Task: estimate the r2SCAN result for BaSr2(AsO4)2 (R-3m).
Answer: volume of the unit cell (hexagonal axes, Z = 3) 562.8 Å³

Task: estimate the r2SCAN result for LaTiAsO (P4/nmm).
Answer: volume of the unit cell (8 atoms) 157.0 Å³

Task: estimate the r2SCAN result for rhombohedral NiAu₆Zn₁₂ (#166).
Answer: volume of the unit cell (hexagonal axes, Z = 3) 897.8 Å³

Task: estimate the PBEsol result for Zr2TeSe3 (Cm).
Answer: volume of the unit cell 262.7 Å³ and number of atoms in the cell 12

Q: What does r2SCAN give for orthorhombic Mg₅ZnGa₆ (#71)?
A: The volume of the unit cell is 431.3 Å³ and the number of formula units Z is 2.

Q: What does PBEsol give for monoclinic FePtNi₄ (#12)?
A: The volume of the unit cell is 136.5 Å³ and the number of formula units Z is 2.

Task: estimate the rVV10 result for tetragonal SrCaTe₂ (#123).
Answer: volume of the unit cell 141.7 Å³, number of formula units Z 1 and volume per atom 35.42 Å³

Q: What does MACE-MPA-0+D3(BJ) (machine-learned potential) give for monoclinic CuNbO₃ (#14)?
A: The volume of the unit cell is 227.3 Å³ and the number of formula units Z is 4.

Q: What does mBEEF give for BaCa4Mg (P4/mmm)?
A: The volume of the unit cell is 261.0 Å³ and the number of atoms in the cell is 6.

Task: estimate the PBEsol result for Ba4In4AsP3 (Pm).
Answer: volume of the unit cell 354.9 Å³, number of formula units Z 1 and volume per atom 29.57 Å³

Task: estimate the HSE06 result for tetragonal CuSiP₂ (#122).
Answer: volume of the unit cell (Z = 4) 286.0 Å³

Task: estimate the PET-OMat-S (machine-learned potential) result for monoclinic Tl₂ReCl₂Br₄ (#12) (remark: not the ground state).
Answer: volume of the unit cell (Z = 2) 574.4 Å³

Task: estimate the r2SCAN result for cubic NbRuCu₄ (#216).
Answer: volume of the unit cell 302.7 Å³ and number of formula units Z 4

Task: estimate the PBEsol result for orthorhombic Ba₃BeO₃(O₂) (#28).
Answer: volume of the unit cell 313.9 Å³, number of atoms in the cell 18 and volume per atom 17.44 Å³

Task: estimate the r2SCAN result for orthorhombic VCo₃Pd₂ (#47).
Answer: volume of the unit cell 77.16 Å³ and number of formula units Z 1

Q: What does PBEsol give for cubic Hf₄GaS₈ (#216)?
A: The volume of the unit cell is 1077 Å³ and the number of atoms in the cell is 52.